First-principles data

TcCl3 (C2/m) by r2SCAN+rVV10 -> F_vib including zero-point energy at 50 K 40 meV per atom, F_vib including zero-point energy at 100 K 37 meV per atom, F_vib including zero-point energy at 200 K 23 meV per atom, F_vib including zero-point energy at 298 K -2 meV per atom, F_vib including zero-point energy at 600 K -119 meV per atom, F_vib including zero-point energy at 1000 K -332 meV per atom
CaZrO3 (P4mm) by DFT-r2SCAN -> electron band mass 0.71 m0